Simulation summary

BaMgHfSe4 [P4/nbm, #125] was studied in PET-OMAD-S+D3(BJ) (machine-learned potential), where its formation energy equals -1.36 eV per atom.

Al on Si's site next to Al on Si's site in 3C-SiC [F-43m] was studied in DFT-r2SCAN, where its binding energy (positive if they attract) (Al_Si(-1) + Al_Si(-1) → Al_Si–Al_Si(-2)) equals -0.47 eV.

Ag2Cu3 [R-3m, #166] was studied in DFT-PBEsol, where its lowest optical phonon at the zone centre (negative if imaginary) equals 53.28 cm⁻¹.

Within HSE06+D3, omeiite (OsAs2) is found to have a calculated band gap of 1.32 eV. In the lab, it shows an optical gap of 0.9 eV (300 K, direct).

ZnTe [P6422, #181] was studied in r2SCAN+rVV10 shifted to the HSE06 gap, where its refractive index at long wavelengths equals 3.19, its electronic permittivity equals 10.2, its refractive index at 589 nm equals 3.68, its birefringence at long wavelengths equals 0.310, its birefringence at 589 nm equals 0.360 and its onset of direct absorption at 1 per μm equals 1.68 eV. Experimentally, ZnTe (cubic, F-43m) has an electronic permittivity of 7.3 (300 K). Experimentally, ZnTe (zincblende, F-43m) has a refractive index of 2.7 (300 K).

Al3(NH)(NH2)N2 [P21, #4] was studied in DFT-r2SCAN, where its bulk modulus equals 59 GPa.

Within DFT-PBEsol, CrIr [Pmma, #51] is found to have a lattice constant a of 4.171 Å, a lattice constant b of 2.659 Å, a lattice constant c of 4.566 Å, a density of 16.02 g/cm³, a mean distance to the nearest neighbour of 2.563 Å and a mean distance from Cr to its 12 nearest neighbours of 2.608 Å.

Within DFT-r2SCAN, LiMg2Ga [Fm-3m] is found to have a mean Bader basin volume (Li) of 3.9 Å³, a mean Bader basin volume (Mg) of 8.2 Å³ and a mean Bader basin volume (Ga) of 52.1 Å³.

HfB12 [Fm-3m] was studied in DFT-r2SCAN, where its states at the Fermi level equals 0.095 per eV per atom.

CuGa4 [Cmcm] was studied in DFT-r2SCAN, where its volume equals 17.0 Å³ per atom.

Within DFT-PBEsol, MgLu2Al7 [P-4m2, #115] is found to have a lowest optical phonon at the zone centre (negative if imaginary) of 41.88 cm⁻¹.

MgS2O6F2 [P-3, #147] was studied in r2SCAN+rVV10, where its electrons per atom (filled shells, S 3p) equals 1.2, its band centre from the valence band top (filled shells, S 3p) equals -5.92 eV, its electrons per atom (filled shells, O 2p) equals 4.9, its band centre from the valence band top (filled shells, O 2p) equals -2.55 eV, its electrons per atom (filled shells, F 2p) equals 5.4 and its band centre from the valence band top (filled shells, F 2p) equals -4.50 eV.